{"formula": "Bi2YLuO6", "sg": "R3", "xc": "DFT-r2SCAN", "density [g/cm³]": 8.29, "cohesive energy [eV/atom]": 5.54}
{"formula": "SnZnK2Se4", "sg": "I-4", "xc": "r2SCAN+rVV10", "density [g/cm³]": 4.04, "cohesive energy [eV/atom]": 3.21}